| compound | space group | case | theory | remark | result |
|---|---|---|---|---|---|
| MgCa2O3 | Immm, orthorhombic | at a pressure of 3 GPa | CAM-B3LYP | - | calculated energy band gap 9.15 eV |
| MgSrBaSbP | Cmc21, orthorhombic | - | r²SCAN and r²SCAN+rVV10 | - | largest electro-optic tensor element r_ij 4.51 pm/V; max. electro-optic FOM (n³r) 105 pm/V; maximum n³r/ε with ε along the applied field 6.87 pm/V |
| MoO3 | P-1 | - | DFT-r2SCAN | - | m*_DOS (electrons) 2.3 m_e; effective conduction band density of states (300 K) 8.5e+19 cm^-3; energy separation to the next conduction band 0.00 eV; hole eff. mass 2.8 m_e; density of states effective mass of holes 5.5 m_e; N_V (300 K) 3.2e+20 cm^-3 |
| Ir2Cu2Zn5 | P-1 | - | DFT-r2SCAN | - | mean net atomic charge of Ir from Bader analysis -0.97 e; mean net atomic charge of Cu from Bader analysis 0.02 e; mean net atomic charge of Zn from Bader analysis 0.38 e |
| Pd6MgY5 | Immm, orthorhombic | - | DFT-r2SCAN | - | shortest Y–Pd bond length 2.93 angstrom; shortest Mg–Pd bond length 2.99 angstrom |
| GaNi12Si3 | P4/mmm, tetragonal | - | DFT-r2SCAN | - | total magnetic moment per atom 0.10 μB per atom |
| Ba3AgTe2O9 | P-3m1 | - | DFT-r2SCAN | - | EFG V_zz (Ag) -3.00 ×10²¹ V/m²; asymmetry parameter of the electric field gradient at Ag 0.00; EFG V_zz (Te) -3.06 ×10²¹ V/m²; asymmetry parameter of the electric field gradient at Te 0.00 |
| Sn2BiTe4 | Fdd2, orthorhombic | - | r²SCAN+rVV10 | metallic, and in good metals electrons carry most of the heat | B/G ratio 2.49; speed of sound (longitudinal) 2.97 km s⁻¹; v_t 1.52 km s⁻¹; average sound velocity 1.70 km s⁻¹; T_D 156 K; κ_min 0.32 W m-1 K-1 |
| Al2AuIr2FeTi2 | P-4m2, tetragonal | - | DFT-r2SCAN | - | shear modulus of elasticity 62.0 GPa; Young's modulus E 168 GPa; Poisson ratio 0.36; density ρ 11.3 g cm⁻³; inverse volume compressibility 195 GPa; elastic anisotropy (universal index) 2.6 |
| AuH3SI3 | Pc, monoclinic | - | r²SCAN+rVV10 | - | number of electrons in occupied 5d states per Au atom 9.5; centroid of the occupied Au 5d PDOS (E_F = 0) -4.10 eV; number of electrons in occupied 1s states per H atom 0.6; centroid of the occupied H 1s PDOS (E_F = 0) -7.69 eV; number of electrons in occupied 3p states per S atom 4.0; centroid of the occupied S 3p PDOS (E_F = 0) -6.80 eV |
| Ga2S3 | Cm, monoclinic | - | DFT-r2SCAN | - | rms deviation of sulfur atoms from their equilibrium positions along one axis at 0 K 5.3 pm; rms deviation of sulfur atoms from their equilibrium positions along one axis at 300 K 11.1 pm; rms deviation of gallium atoms from their equilibrium positions along one axis at 0 K 4.5 pm; rms deviation of gallium atoms from their equilibrium positions along one axis at 300 K 10.6 pm |
| Ga3Cu2Zr | Cmmm, orthorhombic | - | DFT-r2SCAN | - | average interband ε₂ between 800 and 2500 nm 24 |
| VOF2 | P1 | - | r²SCAN+U | - | hole band mass in a direction inclined at 3° to [100] 3.7 m_e; hole effective mass along a direction 26° from [1−11] 36 m_e |
| GaAuSe2 | I-42m, tetragonal | - | HISS | - | electron effective mass 0.45 m_e |
| Pu3CrTl2O12 | C2/m, monoclinic | - | r²SCAN+U | - | convex hull distance ΔE_hull 213 meV per atom; density ρ 8.25 g cm⁻³ |
| Ta4W3Rh | Pmmm | - | DFT-r2SCAN | - | number of electrons in occupied 5d states per Ta atom 3.9; centroid of the occupied Ta 5d PDOS (E_F = 0) -2.61 eV; number of electrons in occupied 5d states per W atom 5.1; centroid of the occupied W 5d PDOS (E_F = 0) -2.30 eV; number of electrons in occupied 4d states per Rh atom 8.2; centroid of the occupied Rh 4d PDOS (E_F = 0) -3.62 eV |
| Zn13.4Al13In11.7Sn3.8O58.1 glass | - | - | r²SCAN+rVV10 | a learned potential made the glass; this method failed its lab check; its conductivities tend to be low | harmonic Allen-Feldman heat conductivity at 300 K 0.744 W m-1 K-1; thermal diffusivity a (T = 300 K) 0.300 mm²/s |
| AuGaSn | P-1 | - | DFT-r2SCAN | - | mean net atomic charge of Au from Bader analysis -0.90 e; mean net atomic charge of Ga from Bader analysis 0.39 e; mean net atomic charge of Sn from Bader analysis 0.52 e |
| CrN(100) covered by ZnAl2Te4(100) | - | - | r²SCAN+rVV10 with HSE06 band edges | - | hole barrier from ZnAl2Te4 into CrN -0.43 eV; electron barrier from CrN into ZnAl2Te4 0.15 eV |
| PdCoO4 | Imm2, orthorhombic | - | DFT-HSE06 | - | calculated band gap in one spin channel 1.27 eV |
| Sn2AuPd | P-3m1, trigonal | - | DFT-r2SCAN | - | σ_abs/V for a small spherical nanoparticle in water at λ = 400–700 nm 16 μm²/μm³; σ_abs/V for a small spherical nanoparticle in water at λ = 700–1350 nm 3.9 μm²/μm³ |
| Sr3Fe2O5 | Immm | - | DFT-r2SCAN | - | shear modulus of elasticity 61 GPa; Young's modulus E 154 GPa |
| Ti3HfSi2 | P-3m1, trigonal | - | DFT-PBEsol | - | incompressibility 149 GPa |
| PtRuMo2Si2 | P21/c, monoclinic | 2:2 superlattice | SOGGA | - | electronic DOS in a window of about ±0.4 eV centered on the Fermi energy 0.743 states/eV per atom |